At the DFT-r2SCAN level, Sc5SbBi4 in Immm, #71 shows a unit-cell volume (Z = 2) of 536.0 Å³ and a volume per atom of 26.80 Å³. At the DFT-PBE level, TlGaCl4 in I41/a shows a unit-cell volume of 774.2 Å³ and a number of formula units Z of 4. According to PET-OMAD-S (machine-learned potential), AgCu2Al4 in R-3m, #166 has a unit-cell volume (hexagonal axes) of 309.3 Å³ and a number of atoms in the cell of 21. At the PET-OMAD-S (machine-learned potential) level, Mg2Ni3O8 in P6_3mc, #186 shows a unit-cell volume of 254.5 Å³ and a number of atoms in the cell of 26. According to DFT-r2SCAN, La2Co12Si7 in P-6, #174 has a unit-cell volume of 272.8 Å³ and a number of formula units Z of 1. At the HSEsol level, VCd3Ga3 in R-3m shows a unit-cell volume (hexagonal axes, Z = 3) of 382.6 Å³ and a volume per atom of 18.22 Å³. At the DFT-PBE level, ZrN in Immm shows a unit-cell volume (Z = 2) of 48.54 Å³ and a volume per atom of 12.14 Å³. According to DFT-r2SCAN, La2Ru2Zn in Immm, #71 has a unit-cell volume of 213.7 Å³ and a number of atoms in the cell of 10.